Within r2SCAN+rVV10 with HSE06 band edges, Se_In in In3AsSe6 in P-1, #2 (atomic position 2i: 0.35, 0.64, 0.64) is found to have a charge-state transition level (−1/+1) referenced to the VBM of 0.67 eV and a charge-state transition level (−1/+1) under the CBM of 0.74 eV.
Within r2SCAN, Zn2Ni5Ta in I4/mmm, #139 is found to have a maximum ρλ over the transport axes of 29.7 ×10⁻¹⁶ Ω m².
Within HSE06, CdTl2Se4 in I-4, #82 is found to have a computed smallest direct gap of 0.91 eV, a bandgap calculated with spin–orbit coupling (SOC) of 0.76 eV and a computed Eg^dir (with SOC) of 0.76 eV. When it is measured, the band gap is 0.84 eV (thiogallate type).
LuNbCo4 in F-43m was studied in TM, where its V/N equals 13.0 Å³/atom.
Within PBEsol, CuLa2N3 in Immm, #71 ((100)-plane biaxial strain: +2.4%, cell clamped out of plane) (remark: doubtful) is found to have a degree of spin polarisation around EF of -20.49 %.
Within the study of a defect (r2SCAN+rVV10, against HSE06's band edges), Cl_i in BeGeSb2 in I-42d, #122 is found to have a formation energy of the defect with the Fermi level at mid-gap, under growth conditions that favour it of 3.60 eV and an interstitial formation energy at mid-gap (elemental reference) of 1.04 eV.
Mg3HgCl8 in R-3m was studied in r2SCAN+rVV10, where its formation energy from the elements equals -1.86 eV per atom.
GaMg6O8 in Fm-3m, #225 was studied in r2SCAN, where its magnetic moment equals 0.07 μB per atom.
Bi2Ni in Pnma, #62 was studied in r2SCAN+rVV10, where its interband contribution to ε2 at 3 eV equals 20 and its interband contribution to ε2 at 5 eV equals 7.3.
PuCe2Li3S6 in C2/m, #12 was studied in r2SCAN, where its energy above the hull (EAH) equals 30 meV atom⁻¹, its cohesion energy equals 4.81 eV per atom, its mass density equals 4.58 g/cm³ and its SOC-corrected formation energy equals -1.997 eV per atom.
Within r2SCAN, half-Heusler AuLiSb is found to have a V/N of 21.6 Å³/atom.
Mg5In6 in P-1 was studied in r2SCAN, where its stiffness matrix element C44 equals 20.9 GPa, its stiffness matrix element C55 equals 18.3 GPa, its stiffness matrix element C66 equals 16.8 GPa, its stiffness matrix element C14 equals -0.1 GPa, its stiffness matrix element C15 equals 0.3 GPa and its stiffness matrix element C16 equals -0.2 GPa.
Within r2SCAN+rVV10, a (10-1) slab of RhSrSb in P2_1/c, #14 (terminated by Rh over SrSb) is found to have a workfunction of 3.36 eV.
Within r2SCAN, the 193Ir Mössbauer effect in BiIrSb in P2_1/c, #14 is found to have an Ir isomer shift relative to Ir metal of -0.57 mm/s.
Rb6HBr3Cl2 in C2/m, #12 was studied in r2SCAN+rVV10, where its conduction-band effective mass at 7° from [101] equals 0.89 mₑ, its conduction-band effective mass at 7° from [10−1] equals 0.90 mₑ and its b-axis electron effective mass equals 0.92 mₑ.
Zn4PdSr2Si3 in P-4m2, #115 was studied in r2SCAN, where its reflectance dip wavelength equals 750 nm and its reflectance at the dip minimum equals 39 %.